With r2SCAN+rVV10, we obtain for the (102) surface of GaSb (space group P4/nmm) a surface energy of 0.4 J m⁻².
Calculations on interstitial H in scheelite-type CaMoO4 (space group I41/a) with HSE06 yield a photoluminescence linewidth at 300 K for recombination of a valence-band hole with the defect in charge state 0 of 0.72 eV.
With r2SCAN+SOC, we obtain for pyroxene-type BiGaO3 a valence-band spin splitting Δv of 0.00 meV, a valence-band spin-splitting constant of 0.00 eV Å, a conduction-band spin splitting Δc of 0.00 meV and a spin-splitting coefficient αCB of 0.00 eV Å.
Calculations on CuFeTeS (space group P3m1, trigonal) with r2SCAN yield a largest atom-resolved magnetic moment of 3.28 μ_B, a magnetisation μ0M of 0.00 T, an unsigned degree of spin polarisation at EF of 0.00 % and an energy of the lowest non-ferromagnetic order relative to the ferromagnetic state of -155 meV per magnetic atom.
Calculations on Nb4SnC2Bi (space group P-6m2, hexagonal) with r2SCAN yield a ρ × λ (worst axis) of 21.1 ×10⁻¹⁶ Ω m².
Calculations on a Ta2V3B6(101) slab (space group Cmmm, orthorhombic) with r2SCAN yield a vacuum work function of 4.5 eV.
With r2SCAN, we obtain for CuAuF6 (space group R-3, rhombohedral) a cell volume per atom of 13 Å^3/atom.
With r2SCAN+rVV10, we obtain for PdAu2Sb6 (space group P-31m, trigonal) a bulk modulus K of 83 GPa.
With MACE-MPA-0 (machine-learned potential), we obtain for Zr7Te (space group Fm-3m, cubic) (remark: without LO-TO splitting) an ω_max(Γ) of 133 cm^-1.
With SevenNet-0+D3(BJ) (machine-learned potential), we obtain for beta-SeO2 (space group Pmc21) a ΔHf of -0.8 eV atom⁻¹. In experiments on SeO2 (P42/mbc), the formation enthalpy is -230 kJ/mol (298 K).
Calculations on substitutional fluorine on the oxygen site (F(O)) in Ca2ZnO3 (space group Cmc21, orthorhombic) (4a (0, 0.37, 0.05), allowed μi giving the lowest defect ΔHf) with r2SCAN with HSE06 band edges yield a ΔEf(q = +1) with the Fermi energy at the VBM of -2.17 eV and a ΔEf(q = -1) with the Fermi energy at the VBM of 5.17 eV.
With HSE06, we obtain for CuMg30ZnO32 (space group P4/mmm) a calculated bandgap energy of 3.4 eV.
Calculations on an AgCuZnGeTe4(112) slab (space group I-4, tetragonal) with r2SCAN+rVV10 yield a surface energy of 0.5 J m⁻².
With r2SCAN, we obtain for a neutral aluminum vacancy defect (Vac(Al)) in AlSiP3 (space group Pnma, orthorhombic) (aluminum chemical potential at its upper limit) a formation energy of 3.6 eV.
Calculations on Rb4CuAuAs2 (space group C2/m, monoclinic) with r2SCAN+rVV10 yield an As 4s orbital occupancy per atom of 1.7, a mean energy of the filled arsenic 4s states measured from the valence band edge of -9.92 eV, an As 4p orbital occupancy per atom of 4.5 and a mean energy of the filled arsenic 4p states measured from the valence band edge of -1.53 eV.
Calculations on Ge13Si18P (space group Pm, monoclinic) with r2SCAN yield a ΔHf of 0.0 eV atom⁻¹.